{"formula": "Sc3ZrN4", "sg": "No. 65", "xc": "r²SCAN", "energy above hull [meV/atom]": 0.0, "cohesive energy [eV/atom]": 6.78, "states at Fermi level [per eV per atom]": 0.15, "unenhanced Sommerfeld coefficient [mJ/(mol K²)]": 2.80, "density [g/cm³]": 5.08}
{"formula": "Ag9In4 with 14/36 of the Ag sublattice occupied by Pd and 6/16 of the In sublattice by Pb", "xc": "r²SCAN", "volume change on forming from the elements [%]": -7.26, "heat of formation [eV/atom]": -0.2207, "energy above competing phases [eV/atom]": 0.0505}
{"formula": "Ba2EuIrO6", "sg": "No. 12", "xc": "r²SCAN", "energy above hull [meV/atom]": 0.0, "cohesive energy [eV/atom]": 5.49, "states at Fermi level [per eV per atom]": 0.28, "unenhanced Sommerfeld coefficient [mJ/(mol K²)]": 6.5, "density [g/cm³]": 7.89, "formation energy with spin-orbit coupling [eV/atom]": -2.465}
{"formula": "ordered W0.5Mo0.5Cr", "sg": "No. 225", "xc": "r²SCAN", "energy above hull [meV/atom]": 169, "cohesive energy [eV/atom]": 4.98, "states at Fermi level [per eV per atom]": 0.48, "unenhanced Sommerfeld coefficient [mJ/(mol K²)]": 2.24, "density [g/cm³]": 11.69, "formation energy with spin-orbit coupling [eV/atom]": 0.170}
{"formula": "Ti3IrS6", "sg": "R-3", "xc": "r²SCAN", "energy above hull [meV/atom]": 20, "cohesive energy [eV/atom]": 5.23, "states at Fermi level [per eV per atom]": 0.48, "unenhanced Sommerfeld coefficient [mJ/(mol K²)]": 11.2, "density [g/cm³]": 5.12, "formation energy with spin-orbit coupling [eV/atom]": -1.336}
{"formula": "BaAu10Al2", "sg": "No. 69", "xc": "r²SCAN", "energy above hull [meV/atom]": 18, "cohesive energy [eV/atom]": 3.71, "states at Fermi level [per eV per atom]": 0.23, "unenhanced Sommerfeld coefficient [mJ/(mol K²)]": 7.2, "density [g/cm³]": 14.23, "formation energy with spin-orbit coupling [eV/atom]": -0.369}
{"formula": "CoAu2Sn2", "sg": "No. 156", "xc": "PBEsol+DMFT", "electronic heat capacity coefficient γ [mJ/(mol K²)]": 7.045}
{"formula": "NbAu4", "sg": "R-3m", "case": "(10-11) surface, 10.0 Å film", "xc": "PBEsol+DMFT", "electronic heat capacity coefficient γ [mJ/(mol K²)]": 4.950}
{"formula": "Cu5AuZn6", "sg": "Cmmm", "xc": "r²SCAN", "energy above hull [meV/atom]": 11, "cohesive energy [eV/atom]": 2.76, "states at Fermi level [per eV per atom]": 0.24, "unenhanced Sommerfeld coefficient [mJ/(mol K²)]": 6.7, "density [g/cm³]": 9.64, "formation energy with spin-orbit coupling [eV/atom]": -0.123}
{"formula": "TlGaTe2", "sg": "No. 140", "case": "element: Tl", "xc": "r²SCAN, harmonic", "ratio of the lowest phonon gap's upper edge to its lower (1 if there is no gap) by r2SCAN": 1.06, "zero-point energy by r2SCAN [meV per atom]": 17.4, "vibrational entropy at 298 K by r2SCAN [J/(mol K)]": 207.2, "mean frequency of Tl's vibrations by r2SCAN [cm⁻¹]": 33, "mean force constant of Tl by r2SCAN [N/m]": 17, "root-mean-square displacement of Tl along one axis at 0 K by r2SCAN [Å]": 0.0566}
{"formula": "YbAlB4", "sg": "No. 65", "xc": "r²SCAN", "energy above hull [meV/atom]": 0.0, "cohesive energy [eV/atom]": 5.57, "states at Fermi level [per eV per atom]": 0.31, "unenhanced Sommerfeld coefficient [mJ/(mol K²)]": 4.32, "density [g/cm³]": 6.80, "formation energy with spin-orbit coupling [eV/atom]": -0.517, "experimental value": "Sommerfeld coefficient 130.2 mJ/(mol K²) (β)"}
{"formula": "MnPdRhS4", "sg": "No. 74", "xc": "r²SCAN", "energy above hull [meV/atom]": 57, "cohesive energy [eV/atom]": 4.15, "states at Fermi level [per eV per atom]": 0.52, "unenhanced Sommerfeld coefficient [mJ/(mol K²)]": 8.68, "density [g/cm³]": 5.34}
{"formula": "ZrTi2Bi", "sg": "P42/mmc", "case": "double counting: fixed, bands: pbesol, kelvin: 600", "xc": "PBEsol+DMFT at 600 K with a fixed double counting", "magnetic ions' share of the states at the poorer edge of the gap by DMFT, taken as 0 if there is no gap or a wide band sets it [%]": 0.00, "electronic heat capacity coefficient by DMFT [mJ/(mol K²)]": 24.68}
{"formula": "Cs2Pb(NO3)2Cl2", "sg": "No. 141", "xc": "r²SCAN", "vibrational entropy (50 K) [J/(mol K)]": 90, "vibrational entropy (100 K) [J/(mol K)]": 202, "vibrational entropy (200 K) [J/(mol K)]": 343, "vibrational entropy (298 K) [J/(mol K)]": 436, "vibrational entropy (600 K) [J/(mol K)]": 620, "vibrational entropy (1000 K) [J/(mol K)]": 772}
{"formula": "MnVSbO6", "sg": "No. 60", "xc": "r²SCAN+U", "isochoric heat capacity (50 K) [J/(mol K)]": 16.2, "isochoric heat capacity (100 K) [J/(mol K)]": 59.4, "isochoric heat capacity (200 K) [J/(mol K)]": 126.0, "isochoric heat capacity (298 K) [J/(mol K)]": 163.8, "isochoric heat capacity (600 K) [J/(mol K)]": 205.2, "isochoric heat capacity (1000 K) [J/(mol K)]": 216.9}
{"formula": "Ba5Ge4", "sg": "No. 12", "xc": "r²SCAN", "energy above hull [meV/atom]": 34, "cohesive energy [eV/atom]": 3.51, "states at Fermi level [per eV per atom]": 0.19, "unenhanced Sommerfeld coefficient [mJ/(mol K²)]": 4.05, "density [g/cm³]": 5.17}
{"formula": "FePt2", "sg": "Cmcm", "xc": "r²SCAN", "energy above hull [meV/atom]": 16, "cohesive energy [eV/atom]": 5.64, "states at Fermi level [per eV per atom]": 0.65, "unenhanced Sommerfeld coefficient [mJ/(mol K²)]": 4.56, "density [g/cm³]": 17.08, "formation energy with spin-orbit coupling [eV/atom]": -0.277}
{"formula": "Cs3Y2Br9", "sg": "No. 167", "xc": "r²SCAN+rVV10", "vibrational entropy (50 K) [J/(mol K)]": 178, "vibrational entropy (100 K) [J/(mol K)]": 357, "vibrational entropy (200 K) [J/(mol K)]": 577, "vibrational entropy (298 K) [J/(mol K)]": 711, "vibrational entropy (600 K) [J/(mol K)]": 952, "vibrational entropy (1000 K) [J/(mol K)]": 1130}
{"formula": "Eu5Si3H", "sg": "No. 97", "xc": "r²SCAN", "energy above hull [meV/atom]": 1, "cohesive energy [eV/atom]": 3.65, "states at Fermi level [per eV per atom]": 1.05, "unenhanced Sommerfeld coefficient [mJ/(mol K²)]": 22.41, "density [g/cm³]": 6.20}
{"formula": "IrPd2Bi4", "sg": "No. 12", "xc": "r²SCAN", "energy above hull [meV/atom]": 52, "cohesive energy [eV/atom]": 3.64, "states at Fermi level [per eV per atom]": 0.42, "unenhanced Sommerfeld coefficient [mJ/(mol K²)]": 7.00, "density [g/cm³]": 12.2, "formation energy with spin-orbit coupling [eV/atom]": -0.080}
{"formula": "amorphous AlO0.75N0.5", "xc": "r²SCAN+rVV10", "remark": "a learned potential made the glass", "vibrational entropy at 300 K [k_B per atom]": 1.48, "zero-point energy [meV/atom]": 93.1}
{"formula": "Co2RuSn", "sg": "No. 225", "xc": "PBEsol+DMFT", "electronic heat capacity coefficient γ [mJ/(mol K²)]": 110.92}
{"formula": "Ba3CaRu2S9", "sg": "No. 164", "xc": "PBEsol+DMFT", "electronic heat capacity coefficient γ [mJ/(mol K²)]": 30.77}
{"formula": "MnB4", "sg": "No. 71", "case": "biaxial ε∥ = -2.4%, (100) plane", "xc": "PBEsol+DMFT", "electronic heat capacity coefficient γ [mJ/(mol K²)]": 13.845}